- tetragonal CK₂N₂ (space group #139): r²SCAN unit cell volume (10 atoms) 243.2 Å³, volume per atom 24.32 Å³